Computed values

Crystal, Symmetry, System, Theory, Result
cubic MgHg₃S₄, P4̄3m, Fᵢ, the study of a defect in DD-RSH-CAM (with r2SCAN+rVV10's lattice and size correction), depth of the defect donor level below the conduction band edge (DD-RSH-CAM functional) 0.98 eV; EA − E_VBM of the defect (DD-RSH-CAM) 0.72 eV; DD-RSH-CAM energy separation between the deepest defect level and the nearer of the VBM and CBM 0.72 eV
zincblende GaAs, -, Caᵢ, the study of a defect in DD-RSH-CAM (with r2SCAN's lattice and size correction), depth of the defect donor level below the conduction band edge (DD-RSH-CAM functional) 0.12 eV; DD-RSH-CAM energy separation between the deepest defect level and the nearer of the VBM and CBM 0.12 eV